Computed values

orthorhombic Zr3NiIr2Ga2Al [#38] / DFT-r2SCAN / ΔEf -0.9 eV per atom